DFT results

1. Ga2Al3P5 (space group C2): PET-OMAD-S (machine-learned potential) cell volume V 406.5 Å³, number of atoms in the cell 20
2. HoMgPd (space group P-62m): DFT-r2SCAN cell volume V (9 atoms) 190.8 Å³, volume per atom 21.20 Å³
3. trigonal Be2MgP2 (space group P-3m1, no. 164): DFT-r2SCAN cell volume V 71.25 Å³, number of atoms in the cell 5
4. tetragonal C3NbSi2 (space group I-4m2, no. 119): optB88-vdW cell volume V 142.2 Å³, number of formula units Z 2
5. hexagonal titanium mononitride (space group P63/mmc, no. 194): DFT-r2SCAN cell volume V (Z = 4) 76.88 Å³
6. monoclinic I2NbSe2 (space group C2/m, no. 12): DFT (LDA) cell volume V (20 atoms) 564.0 Å³, volume per atom 28.20 Å³
7. matlockite-type BrFPb: rVV10 cell volume V 136.6 Å³, number of atoms in the cell 6
8. AuCu3-type Ga3Lu: MACE-MPA-0 (machine-learned potential) cell volume V (4 atoms) 74.56 Å³